Simulation summary

Within MACE-MPA-0 (machine-learned potential), La₂O₂BrI (#99) is found to have a cell volume of 165.4 Å³ and a number of formula units Z of 1.

Nb (Im-3m) was studied in DFT (LDA), where its cell volume equals 34.06 Å³, its number of atoms in the cell equals 2 and its volume per atom equals 17.03 Å³.

TlIn3ZrTe4 (P-1) was studied in DFT (r2SCAN), where its unit cell volume equals 597.6 Å³ and its number of atoms in the cell equals 18.

Bi₂OS₂ (#36) was studied in DFT (r2SCAN), where its volume of the conventional unit cell (20 atoms) equals 454.2 Å³.

Within MS-B86bl, Pb₄SO₃ (#215) is found to have a volume of the unit cell (8 atoms) of 202.0 Å³.

Within r2SCAN+D3(BJ), Mo3S2Se3Te (Cm) is found to have a unit cell volume (Z = 2) of 367.3 Å³.

Within OFR2, MgSc₃Ir₂ (#123) is found to have a volume of the conventional unit cell (6 atoms) of 114.2 Å³.

Y₂OS₂ (#14) was studied in DFT-PBE, where its unit cell volume (Z = 4) equals 389.2 Å³.

Within DFT (r2SCAN), MgZnSc6Ti8N16 (P222) is found to have a unit cell volume of 325.4 Å³, a number of atoms in the cell of 32 and a volume per atom of 10.17 Å³.

Sc₂GaAl₂N₅ (#44) was studied in DFT-PBEsol, where its unit cell volume (20 atoms) equals 241.4 Å³.

Within DFT-PBEsol, Na3Hg2In3Te8 (P-4) is found to have a volume of the unit cell (Z = 1) of 589.7 Å³.

Within PBE+D3(BJ), LiCu₂ (#164) is found to have a unit cell volume (3 atoms) of 34.66 Å³.

Within DFT-PBE, Au₃Cd (#139) is found to have a conventional cell volume of 296.6 Å³, a number of atoms in the cell of 16 and a volume per atom of 18.54 Å³.

Zr₂Ag (#139) was studied in PBE+D3, where its cell volume V equals 123.7 Å³ and its number of formula units Z equals 2.

Within PET-OMAD-S (machine-learned potential), HfZr₃Pt₄Ga₂Bi₂ (#5) is found to have a cell volume of 500.5 Å³ and a number of formula units Z of 2.

TmSc₂In₃Te₆ (#12) was studied in r2SCAN+rVV10, where its unit cell volume (Z = 2) equals 739.7 Å³.

orthorhombic tridymite (silicon dioxide) (#20) was studied in Tersoff (force field), where its unit cell volume equals 376.8 Å³ and its number of formula units Z equals 8.

CuPdTe₂ (#164) was studied in DFT-PBEsol, where its unit cell volume (4 atoms) equals 81.52 Å³ and its volume per atom equals 20.38 Å³.

Within DFT-PBE, wurtzite CdS (P63mc) is found to have a unit cell volume of 105.0 Å³ and a number of formula units Z of 2.

Within DFT (r2SCAN), MgAu₂Ga (#194) is found to have a cell volume V of 144.4 Å³ and a number of atoms in the cell of 8.

Pb₆Se₅ (#12) was studied in r2SCAN+rVV10, where its unit cell volume equals 657.1 Å³ and its number of formula units Z equals 2.

Within SevenNet-l3i5 (machine-learned potential), NbW₂Mo₂ (#8) is found to have a cell volume V (10 atoms) of 164.1 Å³ and a volume per atom of 16.41 Å³.

RuNi₃Al₄ (#229) was studied in hybrid DFT (HSE06), where its conventional cell volume equals 194.0 Å³ and its number of formula units Z equals 2.

thortveitite-type cadmium pyroarsenate was studied in DFT-PBEsol, where its volume of the conventional unit cell (22 atoms) equals 305.4 Å³.

Within DFT (r2SCAN), MoIr₅RhGa (#47) is found to have a volume of the unit cell of 113.8 Å³ and a number of formula units Z of 1.

Within DFT (r2SCAN), Au₃AgIn₃Bi₂ (#20) is found to have a cell volume V of 903.5 Å³ and a number of atoms in the cell of 36.

ordered Ge₀.₅Si₀.₅O₂ (#5) was studied in vdW-DF, where its conventional cell volume (24 atoms) equals 369.7 Å³.

In₂GaAlSe₆ (#187) was studied in MACE-MPA-0 (machine-learned potential), where its volume of the conventional unit cell equals 252.5 Å³ and its number of formula units Z equals 1.

Pd₅Cu₄ (#139) was studied in DFT (r2SCAN), where its volume of the unit cell (18 atoms) equals 243.1 Å³.

Within r2SCAN+rVV10, PbMgSe₂ (#59) is found to have a unit cell volume of 230.6 Å³ and a number of formula units Z of 2.

Within DFT (r2SCAN), Ga4P2AsSb (P3m1) is found to have a volume of the conventional unit cell (8 atoms) of 183.2 Å³.

Within r2SCAN+U, gamma-sodium ferrite is found to have a cell volume of 222.2 Å³ and a number of atoms in the cell of 16.